Calculated properties

compound, symmetry, functional, result
Li2Mn3AlO8, "C2/m, no. 12", r2SCAN+U, cell volume V (28 atoms) 271.6 Å³
Ru3CuAl2, P3m1, HSE06, volume of the unit cell (6 atoms) 80.63 Å³